Simulation summary

r2SCAN gives tetragonal MgMnGe in #129 a mean on-site force constant Φii of Mg of 58 N/m, a mean on-site force constant Φii of Mn of 121 N/m and a mean on-site force constant Φii of Ge of 120 N/m. r2SCAN+rVV10 gives orthorhombic SrThBr6 in #51 a mean on-site force constant Φii of Sr of 66 N/m, a mean on-site force constant Φii of Th of 141 N/m and a mean on-site force constant Φii of Br of 65 N/m. r2SCAN+U predicts that orthorhombic Cu2NiO3 in #59 has a mean on-site force constant Φii of Cu of 213 N/m, a mean on-site force constant Φii of Ni of 191 N/m and a mean on-site force constant Φii of O of 174 N/m. r2SCAN+rVV10 gives orthorhombic P3N3Cl3F3 in #36 a mean on-site force constant Φii of P of 827 N/m, a mean on-site force constant Φii of N of 495 N/m, a mean on-site force constant Φii of Cl of 143 N/m and a mean on-site force constant Φii of F of 243 N/m. r2SCAN gives monoclinic Li2Ba2US5 in #12 a mean on-site force constant Φii of Li of 50 N/m, a mean on-site force constant Φii of Ba of 69 N/m, a mean on-site force constant Φii of U of 201 N/m and a mean on-site force constant Φii of S of 87 N/m. r2SCAN gives tetragonal LaNi2B2C in #139 a mean on-site force constant Φii of La of 149 N/m, a mean on-site force constant Φii of Ni of 132 N/m, a mean on-site force constant Φii of B of 219 N/m and a mean on-site force constant Φii of C of 342 N/m. r2SCAN+rVV10 gives monoclinic Mg3Te2Se in #9 a mean on-site force constant Φii of Mg of 86 N/m, a mean on-site force constant Φii of Te of 97 N/m and a mean on-site force constant Φii of Se of 104 N/m. r2SCAN predicts that orthorhombic KBaPO4 in #62 has a mean on-site force constant Φii of K of 38 N/m, a mean on-site force constant Φii of Ba of 111 N/m, a mean on-site force constant Φii of P of 998 N/m and a mean on-site force constant Φii of O of 299 N/m. r2SCAN predicts that tau-MnAl in P4/mmm has a mean on-site force constant Φii of Mn of 136 N/m and a mean on-site force constant Φii of Al of 133 N/m. r2SCAN gives cubic Ca6PtO8 in #225 a mean on-site force constant Φii of Ca of 151 N/m, a mean on-site force constant Φii of Pt of 538 N/m and a mean on-site force constant Φii of O of 154 N/m. r2SCAN gives hexagonal Gd5Pb3 in #193 a mean on-site force constant Φii of Gd of 75 N/m and a mean on-site force constant Φii of Pb of 88 N/m. r2SCAN gives PdTiO4 in Cmmm a mean on-site force constant Φii of Pd of 594 N/m, a mean on-site force constant Φii of Ti of 236 N/m and a mean on-site force constant Φii of O of 234 N/m. r2SCAN+rVV10 predicts that orthorhombic La2OSe2 in #62 has a mean on-site force constant Φii of La of 140 N/m, a mean on-site force constant Φii of O of 113 N/m and a mean on-site force constant Φii of Se of 87 N/m. r2SCAN+rVV10 predicts that monoclinic BaSr2CaSe4 in #10 has a mean on-site force constant Φii of Ba of 93 N/m, a mean on-site force constant Φii of Sr of 76 N/m, a mean on-site force constant Φii of Ca of 53 N/m and a mean on-site force constant Φii of Se of 72 N/m. r2SCAN+rVV10 gives hexagonal CsMgCl3 in #194 a mean on-site force constant Φii of Cs of 25 N/m, a mean on-site force constant Φii of Mg of 104 N/m and a mean on-site force constant Φii of Cl of 63 N/m. r2SCAN+U gives ErMnO3 in Pnma a mean on-site force constant Φii of Er of 222 N/m, a mean on-site force constant Φii of Mn of 341 N/m and a mean on-site force constant Φii of O of 186 N/m. r2SCAN predicts that Ba3Cr2S6 in R-3c has a mean on-site force constant Φii of Ba of 71 N/m, a mean on-site force constant Φii of Cr of 147 N/m and a mean on-site force constant Φii of S of 99 N/m. r2SCAN predicts that ScGeNbO6 in P42nm has a mean on-site force constant Φii of Sc of 245 N/m, a mean on-site force constant Φii of Ge of 366 N/m, a mean on-site force constant Φii of Nb of 455 N/m and a mean on-site force constant Φii of O of 229 N/m. r2SCAN gives orthorhombic CrB in #63 a mean on-site force constant Φii of Cr of 286 N/m and a mean on-site force constant Φii of B of 268 N/m. r2SCAN gives tetragonal Ag2ZnSiO4 in #82 a mean on-site force constant Φii of Ag of 49 N/m, a mean on-site force constant Φii of Zn of 181 N/m, a mean on-site force constant Φii of Si of 674 N/m and a mean on-site force constant Φii of O of 270 N/m. r2SCAN gives monazite-type YPO4 a mean on-site force constant Φii of Y of 195 N/m, a mean on-site force constant Φii of P of 1029 N/m and a mean on-site force constant Φii of O of 347 N/m. r2SCAN gives spinel CuZr2S4 a mean on-site force constant Φii of Cu of 75 N/m, a mean on-site force constant Φii of Zr of 144 N/m and a mean on-site force constant Φii of S of 141 N/m. r2SCAN predicts that TlSc3(BO3)4 in R32 has a mean on-site force constant Φii of Tl of 134 N/m, a mean on-site force constant Φii of Sc of 262 N/m, a mean on-site force constant Φii of B of 607 N/m and a mean on-site force constant Φii of O of 324 N/m. r2SCAN gives hexagonal La3AlVS7 in #173 a mean on-site force constant Φii of La of 114 N/m, a mean on-site force constant Φii of Al of 215 N/m, a mean on-site force constant Φii of V of 136 N/m and a mean on-site force constant Φii of S of 116 N/m. r2SCAN predicts that Ga2TiO5 in C2/c has a mean on-site force constant Φii of Ga of 268 N/m, a mean on-site force constant Φii of Ti of 311 N/m and a mean on-site force constant Φii of O of 229 N/m. r2SCAN+rVV10 gives talc (Mg3Si4O10(OH)2) in #2 a mean on-site force constant Φii of Mg of 202 N/m, a mean on-site force constant Φii of H of 289 N/m, a mean on-site force constant Φii of Si of 760 N/m and a mean on-site force constant Φii of O of 377 N/m. r2SCAN+rVV10 gives orthorhombic GeAsS in #52 a mean on-site force constant Φii of Ge of 224 N/m, a mean on-site force constant Φii of As of 154 N/m and a mean on-site force constant Φii of S of 145 N/m. r2SCAN gives cubic Co4SnSe8 in #216 a mean on-site force constant Φii of Co of 202 N/m, a mean on-site force constant Φii of Sn of 182 N/m and a mean on-site force constant Φii of Se of 146 N/m. r2SCAN predicts that hexagonal Pr3WO6(BO3) in #173 has a mean on-site force constant Φii of Pr of 212 N/m, a mean on-site force constant Φii of W of 662 N/m, a mean on-site force constant Φii of B of 629 N/m and a mean on-site force constant Φii of O of 244 N/m. r2SCAN gives monoclinic Al2Se3 in #9 a mean on-site force constant Φii of Al of 170 N/m and a mean on-site force constant Φii of Se of 136 N/m. r2SCAN+U predicts that triclinic Sr2Co(SeO3)3 in #2 has a mean on-site force constant Φii of Sr of 99 N/m, a mean on-site force constant Φii of Co of 156 N/m, a mean on-site force constant Φii of Se of 568 N/m and a mean on-site force constant Φii of O of 220 N/m. r2SCAN predicts that orthorhombic BaPtH4 in #71 has a mean on-site force constant Φii of Ba of 65 N/m, a mean on-site force constant Φii of Pt of 366 N/m and a mean on-site force constant Φii of H of 98 N/m.